DFT results

r2SCAN+rVV10 predicts that Sb2O2(CO3) (Cm) has an elastic constant (C44) of 15.2 GPa, an elastic constant (C55) of 20.3 GPa, an elastic constant (C66) of 27.9 GPa, an elastic constant (C15) of 2.5 GPa, an elastic constant (C25) of -2.2 GPa and an elastic constant (C35) of 11.3 GPa. r2SCAN+U predicts that Ti2O3 (P-1, No. 2) has an elastic constant (C24) of -6.0 GPa, an elastic constant (C25) of -8.8 GPa, an elastic constant (C26) of -0.4 GPa, an elastic constant (C34) of 0.0 GPa, an elastic constant (C35) of -11.2 GPa and an elastic constant (C36) of -14.0 GPa. r2SCAN+U gives Ag2CuCoO4 (P2/m, No. 10) an elastic constant (C11) of 262 GPa, an elastic constant (C12) of 91.0 GPa, an elastic constant (C13) of 103 GPa, an elastic constant (C22) of 272 GPa, an elastic constant (C23) of 101 GPa and an elastic constant (C33) of 444 GPa. r2SCAN predicts that AlSiP (R3m, No. 160) has an elastic constant (C11) of 172 GPa, an elastic constant (C12) of 56.8 GPa, an elastic constant (C13) of 40.8 GPa, an elastic constant (C33) of 197 GPa, an elastic constant (C44) of 45.2 GPa and an elastic constant (C14) of 3.8 GPa. r2SCAN gives Sr4Mg3F14 (P-62m, No. 189) an elastic constant (C11) of 122 GPa, an elastic constant (C12) of 51.5 GPa, an elastic constant (C13) of 60.2 GPa, an elastic constant (C33) of 128 GPa and an elastic constant (C44) of 42.5 GPa. r2SCAN predicts that MgRhSb (F-43m, No. 216) has an elastic constant (C11) of 155 GPa, an elastic constant (C12) of 83.4 GPa and an elastic constant (C44) of 38.8 GPa. r2SCAN predicts that La2SbO2 (I4/mmm, No. 139) has an elastic constant (C11) of 119 GPa, an elastic constant (C12) of 55.7 GPa, an elastic constant (C13) of 39.3 GPa, an elastic constant (C33) of 102 GPa, an elastic constant (C44) of 24.6 GPa and an elastic constant (C66) of 49.7 GPa. r2SCAN predicts that PrAsS (Pnma) has an elastic constant (C44) of 80.8 GPa, an elastic constant (C55) of 39.8 GPa and an elastic constant (C66) of 40.3 GPa. r2SCAN gives Ca5Mg4 (C2/m) an elastic constant (C11) of 52.2 GPa, an elastic constant (C12) of 5.9 GPa, an elastic constant (C13) of 13.1 GPa, an elastic constant (C22) of 52.2 GPa, an elastic constant (C23) of 19.4 GPa and an elastic constant (C33) of 39.6 GPa. r2SCAN predicts that Ag4SF (P-1, No. 2) has an elastic constant (C24) of -12.2 GPa, an elastic constant (C25) of -10.1 GPa, an elastic constant (C26) of -1.9 GPa, an elastic constant (C34) of 4.3 GPa, an elastic constant (C35) of -14.3 GPa and an elastic constant (C36) of -5.4 GPa. r2SCAN predicts that fcc La (Fm-3m) has an elastic constant (C11) of 31.8 GPa, an elastic constant (C12) of 18.3 GPa and an elastic constant (C44) of 14.8 GPa. As measured, it has a C11 of 34.5 GPa (fcc, single crystal, 298 K, metastable fcc phase), a C12 of 20.4 GPa (fcc, single crystal, 298 K, metastable fcc phase) and a C44 of 18 GPa (fcc, single crystal, 298 K, metastable fcc phase). r2SCAN gives Mg2O(SO4) (C2/m) an elastic constant (C44) of 36.2 GPa, an elastic constant (C55) of 23.3 GPa, an elastic constant (C66) of 43.7 GPa, an elastic constant (C15) of 10.9 GPa, an elastic constant (C25) of 28.5 GPa and an elastic constant (C35) of 34.9 GPa. r2SCAN predicts that Ho2Mn12P7 (P-6) has an elastic constant (C11) of 195 GPa, an elastic constant (C12) of 34.3 GPa, an elastic constant (C13) of 43.6 GPa, an elastic constant (C33) of 167 GPa and an elastic constant (C44) of 85.0 GPa. r2SCAN+U predicts that Co3(BO3)2 (Pnnm) has an elastic constant (C44) of 43.0 GPa, an elastic constant (C55) of 66.4 GPa and an elastic constant (C66) of 55.0 GPa. r2SCAN+rVV10 and r2SCAN predicts that ordered CuInTe1.5S0.5 (C2, No. 5) has an elastic constant (C11) of 86.2 GPa, an elastic constant (C12) of 47.6 GPa, an elastic constant (C13) of 36.9 GPa, an elastic constant (C22) of 75.2 GPa, an elastic constant (C23) of 48.3 GPa and an elastic constant (C33) of 87.5 GPa. r2SCAN+rVV10 gives La4SnBiTe2 (P2/m) an elastic constant (C46) of 19.9 GPa. r2SCAN gives Ta6CrRh (I4/mmm) an elastic constant (C11) of 340 GPa, an elastic constant (C12) of 179 GPa, an elastic constant (C13) of 168 GPa, an elastic constant (C33) of 308 GPa, an elastic constant (C44) of 91.5 GPa and an elastic constant (C66) of 82.7 GPa. r2SCAN predicts that CrVS3 (P2_1/m, No. 11) has an elastic constant (C46) of 14.7 GPa. r2SCAN+rVV10 predicts that La6SnSb2Te3 (C2/m, No. 12) has an elastic constant (C11) of 132 GPa, an elastic constant (C12) of 16.8 GPa, an elastic constant (C13) of 20.8 GPa, an elastic constant (C22) of 98.4 GPa, an elastic constant (C23) of 57.5 GPa and an elastic constant (C33) of 91.5 GPa. r2SCAN+rVV10 gives C7H14Cl2N4O2Zn (P-1) an elastic constant (C45) of -0.2 GPa, an elastic constant (C46) of 1.7 GPa and an elastic constant (C56) of -2.2 GPa. r2SCAN predicts that RhPdGe2 (P2_1/m, No. 11) has an elastic constant (C44) of 76.4 GPa, an elastic constant (C55) of 94.4 GPa, an elastic constant (C66) of 81.9 GPa, an elastic constant (C15) of 2.2 GPa, an elastic constant (C25) of -1.1 GPa and an elastic constant (C35) of 3.8 GPa. r2SCAN gives La4CoCu (P2_1/m, No. 11) an elastic constant (C44) of 13.8 GPa, an elastic constant (C55) of 11.8 GPa, an elastic constant (C66) of 11.3 GPa, an elastic constant (C15) of -5.4 GPa, an elastic constant (C25) of 0.2 GPa and an elastic constant (C35) of -3.7 GPa. r2SCAN predicts that La4Cu6MgS10 (P-1, No. 2) has an elastic constant (C24) of 0.2 GPa, an elastic constant (C25) of -4.4 GPa, an elastic constant (C26) of -0.1 GPa, an elastic constant (C34) of 3.7 GPa, an elastic constant (C35) of 4.1 GPa and an elastic constant (C36) of -6.0 GPa. r2SCAN predicts that LiScSiO4 (Pnma, No. 62) has an elastic constant (C44) of 56.8 GPa, an elastic constant (C55) of 67.9 GPa and an elastic constant (C66) of 70.5 GPa. r2SCAN+U predicts that NbV3(PO4)6 (P1, No. 1) has an elastic constant (C44) of 51.5 GPa, an elastic constant (C55) of 47.9 GPa, an elastic constant (C66) of 59.4 GPa, an elastic constant (C14) of -15.2 GPa, an elastic constant (C15) of -9.9 GPa and an elastic constant (C16) of -2.6 GPa. r2SCAN predicts that MnRuPtAl (F-43m, No. 216) has an elastic constant (C11) of 314 GPa, an elastic constant (C12) of 152 GPa and an elastic constant (C44) of 130 GPa. r2SCAN predicts that MgScZr2N4 (Imma, No. 74) has an elastic constant (C11) of 413 GPa, an elastic constant (C12) of 90.9 GPa, an elastic constant (C13) of 126 GPa, an elastic constant (C22) of 451 GPa, an elastic constant (C23) of 116 GPa and an elastic constant (C33) of 404 GPa. r2SCAN gives Ti3ZnC2 (P6_3/mmc, No. 194) an elastic constant (C11) of 355 GPa, an elastic constant (C12) of 90.6 GPa, an elastic constant (C13) of 65.1 GPa, an elastic constant (C33) of 264 GPa and an elastic constant (C44) of 72.7 GPa. r2SCAN gives Zr3SnN (Cmcm, No. 63) an elastic constant (C44) of 73.6 GPa, an elastic constant (C55) of 99.0 GPa and an elastic constant (C66) of 111 GPa. r2SCAN predicts that Sc3IrGa2AlGe2 (Amm2) has an elastic constant (C44) of 68.5 GPa, an elastic constant (C55) of 94.4 GPa and an elastic constant (C66) of 93.8 GPa. r2SCAN predicts that Pb4Zr3TiO12 (Pm) has an elastic constant (C46) of 12.6 GPa. r2SCAN predicts that Y2CuB4O10 (P2_1/c, No. 14) has an elastic constant (C46) of 1.3 GPa.